| Compound | Space group | Theory | HSE06 electronic dielectric constant |
|---|---|---|---|
| rhombohedral LiBO2 | R-3c | HSE06, on the structure from r²SCAN | 2.55 |